- chalcopyrite ZnSiP<sub>2</sub>: r²SCAN unit cell volume (Z = 4) 302.6 Å³, volume per atom 18.92 Å³
- trigonal hafnium aluminum gallium nitride Hf<sub>6</sub>AlGaN (space group No. 156): HISS unit cell volume 165.9 Å³, number of formula units Z 1, volume per atom 18.44 Å³
- orthorhombic ZnSb: SCAN unit cell volume (Z = 8) 382.6 Å³
- trigonal Mo<sub>2</sub>SSe<sub>2</sub>Te (space group No. 156): PBE+D3(BJ) unit cell volume 119.8 Å³, number of formula units Z 1
- monoclinic In<sub>7</sub>P<sub>6</sub>As (space group No. 8): GGA-PBEsol unit cell volume 721.4 Å³, number of formula units Z 2
- cubic double perovskite Ba<sub>2</sub>ScTaO<sub>6</sub>: HSE unit cell volume 556.9 Å³, number of formula units Z 4, volume per atom 13.92 Å³
- orthorhombic potassium lithium zirconium selenide KLiZrSe<sub>3</sub> (space group No. 63): HSE unit cell volume 600.2 Å³, number of atoms in the cell 24
- ZrNbFe4 (space group F-43m): GGA-PBEsol unit cell volume (Z = 4) 315.7 Å³, volume per atom 13.16 Å³
- Sc3GaN4 (space group Cmmm): PET-OMAD-S (machine-learned potential) unit cell volume 171.9 Å³, number of atoms in the cell 16, volume per atom 10.74 Å³
- triclinic yttrium copper nickel oxide Y<sub>24</sub>Cu<sub>7</sub>NiO<sub>48</sub> (space group No. 2): r2SCAN+U unit cell volume (Z = 1) 1030 Å³
- trigonal magnesium beryllium nitride MgBe<sub>2</sub>N<sub>2</sub> (space group No. 164): GGA-PBEsol unit cell volume (5 atoms) 37.85 Å³
- trigonal Nb<sub>4</sub>W<sub>3</sub>Mo<sub>2</sub> intermetallic (space group No. 164): MS1 unit cell volume (9 atoms) 148.4 Å³, volume per atom 16.49 Å³
- hexagonal NaZnCO<sub>3</sub>F (space group No. 187): SevenNet-l3i5 (machine-learned potential) unit cell volume 82.36 Å³, number of formula units Z 1
- tetragonal silver cobalt gallium telluride AgCo<sub>2</sub>GaTe<sub>4</sub> (space group No. 121): N12 (remark: not the ground state; doubtful) unit cell volume 410.1 Å³, number of formula units Z 2, volume per atom 25.63 Å³
- orthorhombic manganese fluoride MnF<sub>3</sub> (space group No. 62): r2SCAN+U unit cell volume 209.0 Å³, number of atoms in the cell 16
- B3 ZnO: r²SCAN unit cell volume (Z = 4) 94.37 Å³